| Crystal | Symmetry | Method | Remark | Bulk/shear modulus ratio | Longitudinal sound velocity [km s⁻¹] | Transverse sound velocity [km s⁻¹] | v_m [km s⁻¹] | Debye characteristic temperature [K] | Glass limit of κ_lat [W/m·K] |
|---|---|---|---|---|---|---|---|---|---|
| SnSb6Te10 | R-3m | r2SCAN+rVV10 | - | 1.54 | 3.10 | 1.83 | 2.03 | 189 | 0.37 |
| SnZrSeS3 | Pmn2_1 | r2SCAN+rVV10 | - | 1.72 | 3.67 | 2.10 | 2.34 | 241 | 0.53 |
| Ba2GeTe5 | Cm | r2SCAN+rVV10 | - | 3.05 | 2.60 | 1.24 | 1.39 | 124 | 0.25 |
| AlCu2BiSe4 | I-42m | r2SCAN+rVV10 | - | 12.8 | 3.46 | 0.92 | 1.05 | 108 | 0.35 |
| TiZrSbAs | P-6m2 | r²SCAN | metallic, and in good metals electrons carry most of the heat | 1.72 | 5.45 | 3.12 | 3.46 | 375 | 0.86 |
| Ba3Ag3In8 | Immm | r²SCAN | metallic, and in good metals electrons carry most of the heat | 1.78 | 3.22 | 1.83 | 2.03 | 199 | 0.42 |
| NbNiO4 | I4_1md | r2SCAN+U | - | 2.14 | 7.29 | 3.91 | 4.37 | 590 | 1.7 |
| Ru5Ta2B2P | P4/mbm | r²SCAN | metallic, and in good metals electrons carry most of the heat | 1.95 | 6.47 | 3.57 | 3.98 | 512 | 1.4 |
| BiIr2Y5 | I4/mcm | r²SCAN | metallic, and in good metals electrons carry most of the heat | 2.88 | 3.28 | 1.60 | 1.79 | 180 | 0.41 |
| Li2BeSiTe4 | I-4 | r2SCAN+rVV10 | - | 2.17 | 3.60 | 1.92 | 2.15 | 213 | 0.46 |
| TaMoO4 | I41md | r2SCAN+U | - | 2.58 | 6.73 | 3.40 | 3.81 | 500 | 1.5 |
| IrRh2ScB | P4/mmm | r²SCAN | metallic, and in good metals electrons carry most of the heat | 2.01 | 5.89 | 3.22 | 3.59 | 446 | 1.2 |